Simulation summary

La2NiN2 (space group I4/mmm) by r²SCAN -> ΔE_f -1.25 eV atom⁻¹
K3NiO2 (space group P42/mnm), -3% biaxial strain in the (110) plane by HSE -> net spin moment 0.17 μB per atom
Sc4Ni2CuGa (space group R-3m) by r²SCAN -> average Bader charge of Sc 1.48 e, average Bader charge of Ni -1.55 e, average Bader charge of Cu -1.42 e, average Bader charge of Ga -1.39 e
Cs3AsSe4 (010) (space group Pnma, #62), top layer Cs, then Se, from the bulk band edges by r2SCAN+rVV10 -> CBM depth below vacuum 2.09 eV
Mg8Mn3O11 (space group R-3m, #166), temperature: 600 K by r2SCAN+U -> cutoff frequency for 50% of the phonon heat transport in 100 nm grains 223 cm-1, cutoff frequency for 90% of the phonon heat transport in 100 nm grains 395 cm-1
Al6Ge5 (space group R-3c, #167) by HSE06+SOC -> intrinsic a-axis thermopower at 600 K -135 μV K⁻¹, intrinsic a-axis thermopower at 900 K -111 μV K⁻¹, Seebeck tensor component S_cc at 600 K without doping -500 μV K⁻¹, Seebeck tensor component S_cc at 900 K without doping -210 μV K⁻¹
KUSiO5 (space group C2/c, #15) by r2SCAN+U -> average Bader volume per K atom 18.8 Å^3, average Bader volume per U atom 15.7 Å^3, average Bader volume per Si atom 2.9 Å^3, average Bader volume per O atom 16.7 Å^3
ordered SnS0.8Se0.2 (space group R-3m, #166) by LDA -> lowest ω_opt(Γ) (< 0 if imaginary) -31.25 cm-1
TaB2 (space group I4_1/amd, #141) by r²SCAN -> 450 nm reflectance 72 %, 550 nm reflectance 81 %, 633 nm reflectance 80 %, 650 nm reflectance 80 %
Ba2Sr3InGa5 (space group P-6m2) by r²SCAN -> stiffness coefficient c11 55.5 GPa, stiffness coefficient c12 20.3 GPa, stiffness coefficient c13 23.7 GPa, stiffness coefficient c33 56.9 GPa, stiffness coefficient c44 19.9 GPa
K3Li2CdF9 (space group P-3m1, #164) by HSE -> calculated electronic band gap 0.14 eV
CuAuAl2Te4 (space group I-4, #82), p-type conduction by r2SCAN+SOC -> maximum PF/τ at 600 K with a Seebeck coefficient of at least 100 μV/K in magnitude 21 ×10¹⁰ W/(m K² s)
W(110) on Sc2Si2O7(110) (thortveitite structure) by r2SCAN+rVV10 (remark: this method failed a lab check: a work of adhesion's change between two substrates) -> separation work 1.30 J/m², work of adhesion (capped at twice the metal surface energy) 1.30 J/m², θ_c 132 °
Ir(001) on V2O5(001) (shcherbinaite structure) by r2SCAN+rVV10 -> interface spacing 1.63 angstrom
NaCo2F6 (space group C2/m, #12) by r2SCAN+U -> conduction-band effective mass along a 9.0 m_0, effective mass of electrons along the crystallographic c axis 17 m_0, b-axis electron effective mass 49 m_0
Ta2NbZn (space group P2_1/m, #11) by r²SCAN -> real permittivity ε′ at 633 nm -4.4, dielectric loss factor ε″ at 633 nm wavelength 18
HfTi2Cu (space group P4/mmm) by GGA-PBEsol -> crystallographic density D_x 8.526 g/cm3, ⟨d_NN⟩ 2.738 angstrom, length of lattice vector a 2.985 angstrom, lattice constant c 7.385 angstrom, average distance from the Ti site to its 13 nearest neighbors 2.898 angstrom
InGa2Al3As6 (space group P3m1, #156), (0001) biaxial strain, ε = +3% by GGA-PBEsol -> lowest ω_opt(Γ) (< 0 if imaginary) 33.91 cm-1
Hf4RuCo (space group I422, #97) by optB88-vdW -> V/N 18.8 A^3/atom
KTP-type RbTiO(PO4), substitutional Ta impurity at the Ti site, 4a position with (x, y, z) = (0.13, 0.5, 0.57) by HSE (remark: further charges may be stable) -> charge-state transition level (+/0) referenced to the VBM 3.82 eV, charge-state transition level (+/0) under the CBM 0.97 eV
Ba3AgAs4 (space group Immm, #71) by r2SCAN+rVV10 -> per-atom electron population of the occupied As(4p) states 4.3, centre of gravity of the occupied As 4p states with respect to the Fermi energy -2.30 eV
KNiBr3 (space group Pnma, #62) by r2SCAN+U+rVV10 -> largest local spin moment inside an integration sphere 1.64 μ_B, total energy of the lowest non-AM ordering minus that of the lowest AM ordering -0.2 meV per magnetic atom
Y2C (space group Fd-3m, #227) by r²SCAN -> intraband plasma frequency 2.15 eV, RMS Fermi velocity 2.59 ×10⁵ m/s, electrical resistivity times electron MFP 29.0 ×10⁻¹⁶ Ω m², degree of transport spin polarisation 9 %
SrAu2GaAl (space group P4/nmm, #129) by r²SCAN -> unscreened Drude ħω_p 5.17 eV, lowest of the three principal unscreened plasma energies 3.25 eV, position of the lowest plasmon resonance 8.63 eV, −ε′/ε″ (633 nm) 1.1, solar absorptance at zero transmittance 27 %, fraction of daylight transmitted by a 10-nm-thick film 30 %
Hg7AuIn32Se24 (-211) (space group P1, #1) by r2SCAN+rVV10 (remark: perhaps lowered by a distortion) -> surface energy γ 0.44 J/m²
AuSbSe (space group Pmn2_1, #31) by HSE -> calculated electronic band gap E_g with SOC included 0.00 eV
TiP (space group Fm-3m, #225), cell parameters taken from ScP by BLYP -> stiffness matrix element C44 47.66 GPa, ν_VRH 0.161, aggregate compressional wave velocity V_P 5.732 km/s, S-wave velocity of the polycrystalline material 3.643 km/s, Debye temperature Θ_D from the average sound velocity 441.9 K
ScPd5Al4 (space group P4/mmm, #123) by r²SCAN -> reflectance dip wavelength 420 nm, R at the reflectance dip 27 %
C15H18ClNO (space group P-1, #2) by r2SCAN+rVV10 -> valence-band separation E_v1 − E_v2 0.00 eV
Cs2AlF5 (space group Pmn2_1, #31) by r²SCAN -> stiffness coefficient c11 43.2 GPa, stiffness coefficient c12 16.0 GPa, stiffness coefficient c13 20.9 GPa, stiffness coefficient c22 37.2 GPa, stiffness coefficient c23 16.7 GPa, stiffness coefficient c33 37.5 GPa
HfZrAl2 (space group Amm2) by r²SCAN -> V/N 19.2 A^3/atom
CuGaSe2 (space group I-42m, #121) by r2SCAN+D4 -> ΔE_f -0.43 eV atom⁻¹; vs experiment: CuGaSe2 (I-42d): formation enthalpy = -316.6 kJ/mol